Calculated properties

crystal & space group & theory & result \\
\hline
AlMgLiH6 & P321 & DFT-r2SCAN & m_h (∥ ab) 2.0 m0; m_h* along c 1.2 m0 \\
CmZnSbO & P4/nmm & DFT-r2SCAN & m_h (∥ ab) 0.22 m0; m_h* along c 1.8 m0 \\
Li2CoMnP2O8 & P2_1/m & r2SCAN+U & hole effective mass along the b axis 15 m0; hole mass along the a-axis 23 m0 \\
AcYCs2S4 & P2/m & r2SCAN+rVV10 & hole effective mass at 16° from the a axis 0.72 m0; hole effective mass along the b axis 1.8 m0; effective mass of holes at 16° to the ab-plane normal 3.1 m0 \\